Calculated properties

B dissolved in W at 600 K / r2SCAN meta-GGA / GB segregation free energy -3.833 eV / segregation energy at the most favourable site -4.645 eV / volume misfit of the solute atom 9.631 Å3